Computed values

LaNiPt2Al4 in No. 166 by DFT-r2SCAN → unit cell volume (hexagonal axes) 420.0 Å³, number of formula units Z 3
ordered W0.5Mo0.5N in No. 25 by PET-OMat-S (machine-learned potential) → unit cell volume 41.06 Å³, number of atoms in the cell 4
ScTa5 in No. 65 by DFT-PBEsol → unit cell volume 218.6 Å³, number of atoms in the cell 12
orthorhombic Ca2Ge by DFT-HSE06 → unit cell volume (12 atoms) 338.4 Å³
MnTi3S8 in R-3m by r2SCAN+rVV10 → unit cell volume (hexagonal axes, Z = 3) 703.4 Å³, volume per atom 19.54 Å³
collapsed tetragonal CaFe2As2 by DFT-PBEsol → unit cell volume (10 atoms) 158.0 Å³
MnFe in No. 123 by PET-OMat-S (machine-learned potential) → unit cell volume (Z = 1) 22.29 Å³, volume per atom 11.14 Å³
chalcopyrite MgSiP2 by optB88-vdW → unit cell volume (Z = 4) 337.6 Å³, volume per atom 21.10 Å³
Rb2KAsClF5 in No. 107 by DFT-r2SCAN → unit cell volume (Z = 2) 513.5 Å³
NaLiBe2P2 in P-3m1 by DFT-PBEsol → unit cell volume 90.80 Å³, number of formula units Z 1
TiCu in P-6m2 by DFT-PBE → unit cell volume (2 atoms) 28.85 Å³
Cd4ZnSe4S in No. 1 by PET-OMat-S (machine-learned potential) → unit cell volume 277.3 Å³, number of formula units Z 1
Cd7HgS6Se2 in No. 156 by SevenNet-0 (machine-learned potential) → unit cell volume 436.3 Å³, number of formula units Z 1
Sc3HfCu2 in No. 123 by DFT-r2SCAN → unit cell volume 114.1 Å³, number of formula units Z 1
CaTe in F-43m by DFT-r2SCAN → unit cell volume (8 atoms) 354.8 Å³
CoPt3 in P4/nmm by DFT-r2SCAN (remark: doubtful) → unit cell volume 114.2 Å³, number of atoms in the cell 8
ZrCdAl2 in No. 123 by DFT (LDA) → unit cell volume 70.24 Å³, number of atoms in the cell 4
L12 VIr3 by DFT (LDA) → unit cell volume (Z = 1) 53.61 Å³, volume per atom 13.40 Å³
In2NP in No. 156 by PET-OMAD-S (machine-learned potential) → unit cell volume (Z = 1) 80.74 Å³, volume per atom 20.18 Å³
Cu2RuTe3 in No. 8 by r2SCAN+rVV10 → unit cell volume 2951 Å³, number of formula units Z 24, volume per atom 20.49 Å³
TiCo4Al3 in P4/mmm by DFT-r2SCAN → unit cell volume (8 atoms) 93.24 Å³
Ca3ZnF8 in No. 65 by MACE-MPA-0 (machine-learned potential) → unit cell volume 369.5 Å³, number of atoms in the cell 24
Ni by r2SCAN+rVV10 → unit cell volume (4 atoms) 41.74 Å³
Mg2SO in No. 123 by DFT-PBEsol → unit cell volume (Z = 1) 55.03 Å³
Zr4Se7S in No. 8 by DFT (LDA) → unit cell volume 566.5 Å³, number of formula units Z 2
Cu2Cr3NbS8 in No. 166 by HSE12 → unit cell volume (hexagonal axes) 746.2 Å³, number of formula units Z 3, volume per atom 17.77 Å³
Hg6STe5 in No. 21 by DFT-PBEsol → unit cell volume (Z = 2) 787.3 Å³
CoNi3B4 in Cm by DFT-r2SCAN → unit cell volume 125.2 Å³, number of atoms in the cell 16
NiAs-type VS in No. 194 by DFT-PBEsol → unit cell volume 51.07 Å³, number of atoms in the cell 4, volume per atom 12.77 Å³
ordered In0.5Ga0.5P0.5Sb0.5 in No. 156 by DFT (LDA) → unit cell volume (4 atoms) 105.5 Å³
AlTaO4 in No. 65 by DFT-r2SCAN → unit cell volume 123.8 Å³, number of formula units Z 2
B3SeS2 in No. 12 by DFT-HSE06 → unit cell volume 404.6 Å³, number of formula units Z 4, volume per atom 16.86 Å³